Calculated properties

r2SCAN meta-GGA run on Y₃O₃Se (R3̄, #148) finished: E_hull = 34 meV atom⁻¹, atomisation energy per atom = 6.68 eV/atom, mass per unit volume = 5.16 g cm⁻³
HSE06+D3 run on LuSbI6 (C2), sheet, 2 layers finished: energy of cleavage = 0.12 J m-2
r2SCAN meta-GGA run on Zr₃S (Cmcm, #63), (1 0 0) face, top layer Zr₃S, then Zr₃S finished: work function Φ = 3.10 eV
rev-vdW-DF2 run on BiPaCl₈ (Pnma, #62) finished: net magnetization = 0.00 Bohr magnetons per atom
r2SCAN meta-GGA run on NaGeTaO₅ (C2/c, #15) finished: heat of formation = -2.50 eV/atom
GGA-PBEsol run on ordered Ba₀.₈Sr₀.₂O (I4/m, #87), +2.25% shear strain between [110] and [001] finished: lowest optical phonon frequency at Γ (imaginary shown as negative) = 52.35 cm-1, ⟨ε∞⟩ = 4.228, mean long-wavelength refractive index = 2.056
r2SCAN meta-GGA run on Zr₂Ni₂Sn (P4₂/mnm, #136), (2 1 2) face, no spin finished: surface formation energy = 1.77 J m-2
r2SCAN meta-GGA run on CaCu2Sb2 (I4/mmm) finished: unscreened plasma energy of the conduction electrons = 4.23 eV, minimum Drude plasma frequency over polarization directions = 4.04 eV, ħω of the lowest plasmon = 13.96 eV, fraction of incident sunlight absorbed by an opaque specimen = 50 %, width of the photon-energy range with hyperbolic dispersion = 0.00 eV
r2SCAN meta-GGA run on YPt₂Si₂ (Fmmm, #69) finished: Vzz(Y) = 4.40 ×10²¹ V/m², asymmetry parameter of the electric field gradient at Y = 0.37
r²SCAN shifted to the HSE06 gap run on In₂SiF₆ (P6₃mc, #186) finished: refractive index perpendicular to the c axis at 589 nm = 1.81, c-axis refractive index at 589 nm = 1.80
GGA-PBEsol run on Ti₃Ge (Pm3̄n, #223) finished: atomic volume = 15.5 Å³/atom
r²SCAN+rVV10 run on I4/mmm NbPd₃(112)/I4/mcm W₅Si₃(101) interface finished: separation work = 4.21 J m-2, shortest distance across the interface = 2.52 Å, ΔΦ (NbPd₃ relative to W₅Si₃) = 0.20 eV